Simulation summary

Q: What does r2SCAN with HSE06 band edges give for an oxygen vacancy (V$_{\mathrm{O}}$) in NASICON-type RbSn$_{2}$(PO$_{4}$)$_{3}$ (18f site at (0.03, 0.83, 0.1))?
A: The transition level above valence band (+2/0) is 2.91 eV, the transition level below conduction band (+2/0) is 2.79 eV, the transition level above valence band (0/-1) is 5.12 eV, the transition level below conduction band (0/-1) is 0.59 eV, the transition level above valence band (-1/-2) is 5.19 eV and the transition level below conduction band (-1/-2) is 0.51 eV.

Task: estimate the r2SCAN result for La2IrPd3Ge4 (P-4m2).
Answer: states at the Fermi level per eV per atom of its element (La 5d) 0.68, states at the Fermi level per eV per atom of its element (La 4f) 0.081, states at the Fermi level per eV per atom of its element (Ir 5d) 0.93, states at the Fermi level per eV per atom of its element (Pd 4d) 0.28, states at the Fermi level per eV per atom of its element (Ge 4s) 0.043 and states at the Fermi level per eV per atom of its element (Ge 4p) 0.38

Task: estimate the MACE-MPA-0 (machine-learned potential) result for Sc$_{4}$AsS$_{4}$ (I4/m, no. 87).
Answer: lowest optical phonon at the zone centre (negative if imaginary) 79.23 cm⁻¹

Q: What does PET-MAD-S 1.6 (machine-learned potential) give for Na$_{4}$GaCl$_{5}$ (C2/m, no. 12)?
A: The volume is 23.2 Å³ per atom.

Q: What does HSE06 give for MgV$_{3}$O$_{8}$ (C2/c, no. 15)?
A: The sizes of the largest moments within atomic spheres (V) is 0.71 μB and the sizes of the largest moments within atomic spheres (O) is 0.10 μB.

Q: What does r2SCAN+U give for Mg$_{2}$MnO$_{3}$ (Immm, no. 71)?
A: The elastic constant (C44) is 123 GPa, the elastic constant (C55) is 82.8 GPa and the elastic constant (C66) is 124 GPa.

Task: estimate the r2SCAN+rVV10 result for K$_2$RbTeF (P4/mmm, tetragonal).
Answer: energy above hull 10 meV/atom, cohesive energy 3.16 eV/atom, density 3.44 g/cm³ and formation energy with spin-orbit coupling -1.945 eV/atom

Q: What does PBE+D3 give for neodymium(III) telluride (Pnma, no. 62)?
A: The formation energy is -1.49 eV per atom.
Measurements on Nd2Te3 (phase not stated) find a formation enthalpy of -190 kcal/mol (298 K).

Q: What does r2SCAN give for Zr6FeZn (I4/mmm)?
A: The electrons per atom (filled shells, Zr 4d) is 3.2, the band centre from the Fermi level (filled shells, Zr 4d) is -1.46 eV, the electrons per atom (filled shells, Fe 3d) is 6.8, the band centre from the Fermi level (filled shells, Fe 3d) is -1.71 eV, the electrons per atom (filled shells, Zn 3d) is 9.9 and the band centre from the Fermi level (filled shells, Zn 3d) is -7.40 eV.

Task: estimate the r2SCAN result for Sr$_{3}$Ni$_{2}$Ga$_{9}$ (Immm, no. 71).
Answer: mean Bader charge (Sr) 1.32 e, mean Bader charge (Ni) -0.49 e and mean Bader charge (Ga) -0.33 e

Q: What does r2SCAN give for cubic Sc$_{3}$In?
A: The states at the Fermi level is 0.60 per eV per atom.

Q: What does r2SCAN give for the Ti$_{5}$Ga$_{3}$ (10$\bar{1}$0) surface (P6$_{3}$/mcm, no. 193) (top layer Ga, then Ti)?
A: The tensile surface stress averaged over directions is 2.3 N/m.

Task: estimate the r2SCAN result for CaCu$_{6}$O$_{8}$ (Fm$\bar{3}$m, no. 225).
Answer: quadrupole coupling size (Cu) 9.35 MHz, highest NQR line (Cu) 4.98 MHz, field gradient Vzz (O) -15.0 ×10²¹ V/m², field gradient's asymmetry (O) 0.17, quadrupole coupling size (O) 9.28 MHz and highest NQR line (O) 2.77 MHz

Q: What does r2SCAN with HSE06 band edges give for Be vacancy in BeS (R3m) (site 3a at 0 0 0.68) (remark: further charges may be stable)?
A: The emission width at 300 K (electron capture at charge -1) is 0.43 eV.

Q: What does r2SCAN give for an arsenic dopant on a germanium site (As$_{\mathrm{Ge}}$) (next to 4 Ge) in Ge$_{3}$Si (Pmm2, no. 25) (1/24 substitution)?
A: The substitution energy is 0.56 eV.

Task: estimate the r2SCAN+U+rVV10 result for CsRbFe$_{2}$Cl$_{8}$ (C2/m, no. 12).
Answer: distance to the next valence band of its spin 0.03 eV